Simulation summary

La₂SbS [P3̄m1] | r2SCAN+rVV10 | formation energy -1.95 eV atom⁻¹